Simulation summary

Crystal, Space group, Case, Method, First bright exciton energy with spin-orbit correction [eV]
RbErSbF₇, #63, gap: G0W0, "derived from HSE06, and from the Bethe-Salpeter equation (on r2SCAN's bands, from G0W0's gap), with any spin-orbit correction", 6.10